Compound & Space group & Method & Remark & Result \\
\hline
LaPtSb & F4̄3m, cubic & DFT (r2SCAN) & - & conventional cell volume (Z = 4) 319.8 Å³ \\
As₃GaIn₃Sb & Pm, monoclinic & DFT (PBEsol) & - & conventional cell volume (8 atoms) 226.6 Å³ \\
MnGaSbS & R3m & PET-OMat-S (machine-learned potential) & not the ground state & conventional cell volume (hexagonal axes) 310.1 Å³; number of atoms in the cell 12 \\
CeO₄P & P2₁/c, monoclinic & rVV10 & - & conventional cell volume 309.1 Å³; number of formula units Z 4 \\
AsNb & I4₁md, tetragonal & DFT (r2SCAN) & - & conventional cell volume (8 atoms) 141.9 Å³ \\
C49 TiSi2 & Cmcm & DFT (PBEsol) & - & conventional cell volume (12 atoms) 167.0 Å³ \\
NpRb₄S₈Y₃ & R3̄m, rhombohedral & r²SCAN+rVV10 & - & conventional cell volume (hexagonal axes, 48 atoms) 1315 Å³ \\
Ti2Cu7 & C2/m & DFT (PBEsol) & - & conventional cell volume (Z = 2) 225.2 Å³; volume per atom 12.51 Å³ \\
BO₃Sb & R3c, rhombohedral & DFT (r2SCAN) & - & conventional cell volume (hexagonal axes) 424.2 Å³; number of atoms in the cell 30 \\
Hf3Ni3Sb4 & I-43d & DFT (r2SCAN) & - & conventional cell volume 740.0 Å³; number of atoms in the cell 40; volume per atom 18.50 Å³ \\
YGe2 & P6/mmm & DFT (r2SCAN) & - & conventional cell volume (3 atoms) 64.69 Å³; volume per atom 21.56 Å³ \\
tetragonal NbO₃Sr & - & MACE-MPA-0 (machine-learned potential) & - & conventional cell volume 268.9 Å³; number of formula units Z 4 \\
TlSe-type InGaTe2 & I4/mcm & HISS+SOC & - & conventional cell volume 490.4 Å³; number of formula units Z 4; volume per atom 30.65 Å³ \\
WMo3 & Immm & DFT (LDA) & - & conventional cell volume 121.9 Å³; number of formula units Z 2 \\
MgO₇Pd₃ & R3̄, rhombohedral & DFT (r2SCAN) & - & conventional cell volume (hexagonal axes) 790.0 Å³; number of formula units Z 6 \\
Ga₂PdPt₅ & I4/mmm, tetragonal & MACE-MPA-0 (machine-learned potential) & - & conventional cell volume (16 atoms) 244.9 Å³ \\